mBEEF predicts that BaP₃ in C2/m has a unit cell volume (16 atoms) of 406.8 Å³.